Task: estimate the MACE-MPA-0 (machine-learned potential) result for MgCd2ZnO4 (Amm2).
Answer: unit cell volume 244.2 Å³ and number of atoms in the cell 16

Q: What does PET-OMAD-S (machine-learned potential) give for LiF (Fm-3m)?
A: The unit cell volume is 64.11 Å³ and the number of formula units Z is 4.

Task: estimate the DFT (r2SCAN) result for TaZrC2 (R3m).
Answer: unit cell volume (hexagonal axes, 12 atoms) 147.3 Å³ and volume per atom 12.28 Å³

Task: estimate the DFT (PBE) result for IrRh (P4/mmm).
Answer: unit cell volume (2 atoms) 28.53 Å³ and volume per atom 14.26 Å³

Q: What does r2SCAN+SOC give for C15 NaPt2?
A: The unit cell volume (24 atoms) is 422.2 Å³ and the volume per atom is 17.59 Å³.

Task: estimate the MACE-MPA-0 (machine-learned potential) result for LiZnH2 (P4/mmm).
Answer: unit cell volume 38.06 Å³ and number of formula units Z 1

Task: estimate the DFT (r2SCAN) result for KPt(CN)3 (C2).
Answer: unit cell volume (Z = 2) 313.3 Å³ and volume per atom 19.58 Å³

Q: What does r2SCAN+U+rVV10 give for TiVBr4 (P2/m)?
A: The unit cell volume (6 atoms) is 158.3 Å³ and the volume per atom is 26.38 Å³.